DFT results

Compound & Space group & Theory & Result \\
\hline
trigonal Mg$_{3}$Pd$_{4}$Ga$_{2}$ & No. 164 & MACE-MPA-0 (machine-learned potential) & cell volume V 142.8 Å³; number of atoms in the cell 9 \\
tetragonal Mg$_{2}$RuAg & No. 123 & PET-OMAD-S (machine-learned potential) & cell volume V 63.27 Å³; number of formula units Z 1; volume per atom 15.82 Å³ \\
rhombohedral Rb$_{2}$GeTeO$_{6}$ & No. 146 & r²SCAN & cell volume V (hexagonal axes, 30 atoms) 464.7 Å³; volume per atom 15.49 Å³ \\
K3NaTe2O6 & P-3 & WC & cell volume V 217.2 Å³; number of atoms in the cell 12 \\
cubic Ni$_{2}$BeSi & No. 225 & r²SCAN & cell volume V 156.6 Å³; number of formula units Z 4 \\
monoclinic RbTlTcBr$_{6}$ & No. 15 & r2SCAN+rVV10 & cell volume V (Z = 4) 1287 Å³ \\
cubic K$_{3}$LaI$_{6}$ & No. 225 & GGA-PBEsol & cell volume V (Z = 4) 2069 Å³; volume per atom 51.72 Å³ \\
CsCl-type MgLi & - & GGA-PBE & cell volume V (Z = 1) 41.24 Å³ \\
tetragonal Ti$_{2}$CO & No. 141 & r²SCAN & cell volume V (16 atoms) 159.4 Å³ \\
Ta12S7 & P2/c & r²SCAN & cell volume V (38 atoms) 687.4 Å³ \\
chalcopyrite magnesium germanium phosphide & - & PBE+U & cell volume V (Z = 4) 362.7 Å³; volume per atom 22.67 Å³ \\
tetragonal lanthanum oxytelluride & No. 139 & vdW-DF-cx & cell volume V 216.6 Å³; number of atoms in the cell 10 \\